DFT results

formula  space group  system  theory  remark  result
La2 O7 Sb2  P1  -  r2SCAN  -  conduction-band effective mass at 5° to the b direction 0.58 m_0; electron m* at 5° relative to the a axis 0.67 m_0; electron effective mass at 6° from c* 1.0 m_0
Hg1 K2 S4 Ti1  I-4  -  HSE06  -  calculated band gap E_g 2.0 eV
La3 Ni6 Zn5  Immm  -  r2SCAN  -  single-crystal elastic constant C11 165 GPa; single-crystal elastic constant C12 67.5 GPa; single-crystal elastic constant C13 85.1 GPa; single-crystal elastic constant C22 114 GPa; single-crystal elastic constant C23 63.6 GPa; single-crystal elastic constant C33 132 GPa
Ge1 Mg2 Pb1 Sr1  I4mm  -  PET-MAD-S 1.6 (machine-learned potential)  -  mean atomic volume 26 Å³/atom
CoNi6Al  P4/mmm  double counting: fixed, bands: pbesol, kelvin: 600  PBEsol+DMFT at 600 K with a fixed double counting, paramagnetic  -  paramagnetic DMFT band gap 0.0 eV; m*/m_band (DMFT) 2.37; electronic specific heat coefficient γ per formula unit from dynamical mean-field theory 111.3 mJ/(mol K²); largest PM-state long-lived site magnetic moment along one axis calculated with DMFT 1.31 μB; largest DMFT instantaneous on-site magnetic moment (z component) 1.76 μB
B2 Nb3 Ru5  P4/mbm  -  r2SCAN  -  interband part of Im ε(ω) at a photon energy of 3 eV 33; interband part of Im ε(ω) at a photon energy of 5 eV 17
Cu4 Ni2 Sb3 Sn3  R32  +3% biaxial strain in the (11-20) plane  LDA  doubtful  total energy per atom referenced to zero strain 15.06 meV atom⁻¹
a-Ga0.05As0.3Sb0.15Se0.5  -  -  r²SCAN+rVV10  a learned potential made the glass  average Born effective charge of As 0.96 e; average Born effective charge of Ga 2.55 e; average Born effective charge of Sb 2.79 e; average Born effective charge of Se -1.64 e